CoMo2Rh [Pmmm] ([001] axis strained by +3.6%, remaining dimensions unchanged) was studied in SCAN+rVV10, where its calculated VBM–CBM gap equals 0.0 eV.
SrBiFeNbO6 [R3] (-2.25% biaxial strain in the (0001) plane, other dimensions held) was studied in PBEsol+U, where its net magnetic moment μ equals 0.4 μB per atom.
GePtS [Pca21] was studied in DFT (r2SCAN) (remark: signs depend on the cell's orientation), where its linear electrooptic coefficient r33 (electronic only) equals 0.93 pm/V, its linear electrooptic coefficient r51 (electronic only) equals -0.33 pm/V, its linear electrooptic coefficient r42 (electronic only) equals -0.34 pm/V, its linear electrooptic coefficient r13 (electronic only) equals -0.34 pm/V and its linear electrooptic coefficient r23 (electronic only) equals -0.35 pm/V.
Within DFT (r2SCAN), herzenbergite (SSn) (under uniaxial strain of -2.25% in the [010] direction) is found to have an E_strain of 1.938 meV/atom and a uniaxial stress (+ tensile, − compressive) of -1.061 GPa.